Computed values

At the r2SCAN+rVV10 level, WSi2N4 on SnSe shows an Eb of 19.08 meV/Å^2, a vdW gap width of 3.411 angstrom and an interface dipole energy of -0.218 eV.
According to r2SCAN+rVV10, CaFI on MoSe2 has an Eb of 12.5 meV/Å^2, a vdW gap width of 3.72 angstrom and an interface dipole energy of -0.0951 eV.
According to r2SCAN+rVV10, MoTeS on Mo0.75W0.25Te2 has an Eb of 18.00 meV/Å^2, a vdW gap width of 3.56 angstrom and an interface dipole energy of 0.216 eV.
According to r2SCAN+rVV10, WSTe on HfSeS (remark: unreliable, as it has next to no gap) has an Eb of 16.20 meV/Å^2, a vdW gap width of 3.644 angstrom and an interface dipole energy of -0.305 eV.